| crystal | symmetry | method | mean phonon frequency (Ca) [cm-1] | mean phonon frequency (Fe) [cm-1] | mean phonon frequency (Os) [cm-1] | mean phonon frequency (O) [cm-1] |
|---|---|---|---|---|---|---|
| double perovskite Ca2FeOsO6 | P2_1/c | r2SCAN+U | 214 | 231 | 192 | 423 |